[MACE-MPA-0 (machine-learned potential)] AgAlO2 in Pna21: volume of the unit cell (16 atoms) = 212.3 Å³
[r2SCAN+U] LuFe2HfO6 in Pc: unit-cell volume (Z = 2) = 224.4 Å³
[r²SCAN] TiVGe4 in F222: unit-cell volume (24 atoms) = 362.6 Å³, volume per atom = 15.11 Å³
[r²SCAN] Ba2SrCaP2O in Immm: unit-cell volume = 381.2 Å³, number of atoms in the cell = 14